Simulation summary

Compound  Space group  Method  Unit cell volume (Z = 2) [Å³]
monoclinic Si4CSn3  Cm, #8  DFT (PBEsol)  322.1